When trigonal Mg₃B₄O [#164] is calculated with DFT (r2SCAN), the volume of the unit cell is 228.5 Å³ and the number of atoms in the cell is 24.
When trigonal Ga₂AlAs₃ [#156] is calculated with GFN1-xTB (tight binding), the volume of the unit cell (6 atoms) is 139.3 Å³ and the volume per atom is 23.21 Å³.
We ran DFT (r2SCAN) on monoclinic Ni₂V₂O₇ [#14] and found that its volume of the unit cell is 491.5 Å³ and its number of atoms in the cell is 44.
We ran PET-OMat-S (machine-learned potential) on monoclinic GaAl₃AsPSb₂ [#8] and found that its volume of the unit cell is 415.3 Å³ and its number of formula units Z is 2.
We ran PET-OMAD-S (machine-learned potential) on orthorhombic NbTi₃C₂Si₂ [#25] and found that its volume of the unit cell (Z = 1) is 107.8 Å³.
When Li2HgSiSSe3 [Cm] is calculated with DFT (PBEsol), the volume of the unit cell (Z = 2) is 366.2 Å³.
We ran DFT (PBEsol) on hexagonal HfMoCN [#174] and found that its volume of the unit cell is 140.5 Å³ and its number of atoms in the cell is 12.
We ran DFT (r2SCAN) on Ba2Ag5In5 [Amm2] and found that its volume of the unit cell (Z = 2) is 628.3 Å³.
When tetragonal GeSc₂S₂Te₂ [#119] is calculated with SevenNet-0 (machine-learned potential), the volume of the unit cell is 348.5 Å³ and the number of atoms in the cell is 14.
We ran DFT (PBEsol) on orthorhombic VCo₅Ga₆ [#71] and found that its volume of the unit cell (Z = 2) is 289.4 Å³ and its volume per atom is 12.06 Å³.
We ran SevenNet-l3i5 (machine-learned potential) on tetragonal Sc₃Au₂Zn [#123] and found that its volume of the unit cell is 118.1 Å³ and its number of formula units Z is 1.
We ran DFT (r2SCAN) on Sc4Co2RuGa [R-3m] and found that its volume of the unit cell (hexagonal axes, Z = 3) is 401.8 Å³ and its volume per atom is 16.74 Å³.